Calculated properties

- RaCrAsO (space group P4/nmm): r²SCAN+rVV10 calculated bandgap energy 0.00 eV
- laitakarite (Bi4Se2S), at 4.5 GPa: r²SCAN+rVV10 calculated bandgap energy 0.00 eV
- CuCoP2O7 (space group C2): TASK calculated bandgap energy 0.00 eV
- PtAl3 (space group P-3m1): optB88-vdW calculated bandgap energy 0.00 eV